Simulation summary

Au3AgIn3Sb2 (C222); GGA-PBEsol; conventional cell volume 845.1 Å³; number of atoms in the cell 36
BaH2 (Fm-3m); PET-OMAD-S (machine-learned potential); conventional cell volume (Z = 4) 242.7 Å³; volume per atom 20.23 Å³
Ba₄SbAsI₂ (P2/m); r2SCAN+rVV10; conventional cell volume (Z = 1) 346.2 Å³; volume per atom 43.27 Å³
KSiBO₄ (P312); r²SCAN; conventional cell volume (14 atoms) 163.4 Å³
Ca2BiF (Cmcm); HSE; conventional cell volume 407.0 Å³; number of formula units Z 4; volume per atom 25.44 Å³
Bi₂VO₄ (P2/m); r2SCAN+U+rVV10; conventional cell volume (Z = 8) 978.3 Å³
M'-YTaO4 (P2/c); GGA-PBEsol; conventional cell volume (Z = 2) 145.3 Å³
CuClF₄ (P2/c); r2SCAN+rVV10; conventional cell volume (Z = 2) 173.0 Å³